DFT results

Ti5Co4Ga (P4/mmm) / r2SCAN / ρ × λ (worst axis): 37.9 ×10⁻¹⁶ Ω m² / transport spin polarization Pt: 51 %
NbRu₆Al₅ (Immm) / r2SCAN / ρ × λ (worst axis): 15.8 ×10⁻¹⁶ Ω m²
Pd₃AuBi₈ (R3̄) / r²SCAN+rVV10 / ρ × λ (worst axis): 21.0 ×10⁻¹⁶ Ω m²
Au2SnBi (R-3m) / r2SCAN / ρ × λ (worst axis): 10.4 ×10⁻¹⁶ Ω m²
Co₂NiAl₉ (Immm) / r2SCAN / ρ × λ (worst axis): 29.6 ×10⁻¹⁶ Ω m²
Sc2Ni4AlGe3 (P-4m2) / r2SCAN / ρ × λ (worst axis): 16.6 ×10⁻¹⁶ Ω m²
Ca₃LaTi₄O₁₂ (Pm) / r²SCAN+U / ρ × λ (worst axis): 53.1 ×10⁻¹⁶ Ω m² / transport spin polarization Pt: 100 %
Ba8Rh2Pt (C2/m) / r²SCAN+rVV10 / ρ × λ (worst axis): 53.4 ×10⁻¹⁶ Ω m²
Mo₅SiP₂ (Immm) / r2SCAN / ρ × λ (worst axis): 27.1 ×10⁻¹⁶ Ω m²
Ti₂Fe₃Sb₂ (R3m) / r2SCAN / ρ × λ (worst axis): 137 ×10⁻¹⁶ Ω m²
Ti₈PtSn₂ (C2/m) / r2SCAN / ρ × λ (worst axis): 30.1 ×10⁻¹⁶ Ω m²
Cu₄AuAl (C2/m) / r2SCAN / ρ × λ (worst axis): 8.63 ×10⁻¹⁶ Ω m²
CuZn5 (Pmma) / r2SCAN / ρ × λ (worst axis): 11.5 ×10⁻¹⁶ Ω m²
TiTa₃Mn₂ (P4/mmm) / r2SCAN / ρ × λ (worst axis): 22.6 ×10⁻¹⁶ Ω m²
TaRh8 (I4/mmm) / r2SCAN / ρ × λ (worst axis): 8.67 ×10⁻¹⁶ Ω m²